[PBE] CsLiTeO4 in I-4, tetragonal: unit cell volume (Z = 2) = 299.0 Å³, volume per atom = 21.35 Å³
[r2SCAN] Sc2Nb4Al3C3 in C2/c, monoclinic: unit cell volume = 739.2 Å³, number of atoms in the cell = 48, volume per atom = 15.40 Å³
[MACE-MPA-0 (machine-learned potential)] Mo3Fe3Al2C2 in P-4m2, tetragonal: unit cell volume = 123.4 Å³, number of formula units Z = 1, volume per atom = 12.34 Å³
[SevenNet-0 (machine-learned potential)] Cu3AuSb8 in C2/m, monoclinic (remark: doubtful: it relaxed to a cell whose proportions differ from the given one's by over 8%): unit cell volume = 575.1 Å³, number of atoms in the cell = 24